Calculated properties

PBE run on Li2MnCoP2 (P-4m2) finished: heat of formation = -0.69 eV per atom
r²SCAN run on Sc2W2AlC2N (P6_3/mmc) finished: heat of formation = -0.35 eV per atom